{"formula": "monoclinic RbNiFeF6", "sg": "C2/c, no. 15", "xc": "PBE+U", "conventional cell volume [Å³]": 567.4, "number of formula units Z": 4}
{"formula": "chalcopyrite ZnGeAs2", "xc": "hybrid DFT (HSE06)", "conventional cell volume [Å³]": 364.5, "number of atoms in the cell": 16}
{"formula": "Hg2SnSiP4", "sg": "I-4", "xc": "DFT-PBEsol", "conventional cell volume [Å³]": 367.0, "number of formula units Z": 2, "volume per atom [Å³]": 22.94}
{"formula": "tetragonal AlP", "sg": "I-4m2, no. 119", "xc": "PET-OMAD-S (machine-learned potential)", "conventional cell volume [Å³]": 81.86, "number of atoms in the cell": 4}